{"formula": "BaFe4HoO7", "sg": "P1, #1", "xc": "r²SCAN+U", "unit cell volume [Å³]": 179.4, "number of formula units Z": 1}
{"formula": "AsHSi", "sg": "R3m, #160", "xc": "PET-OMAD-S+D3(BJ) (machine-learned potential)", "remark": "doubtful: it relaxed to a cell whose proportions differ from the given one's by over 8%", "conventional cell volume (hexagonal axes) [Å³]": 153.7, "number of formula units Z": 3}
{"formula": "titanium(II) hydride", "sg": "P4_2/mnm, #136", "xc": "rev-vdW-DF2", "conventional cell volume (6 atoms) [Å³]": 48.48}
{"formula": "BaGa2SiTe6", "sg": "I422, #97", "xc": "r²SCAN+rVV10", "unit cell volume (Z = 4) [Å³]": 1402}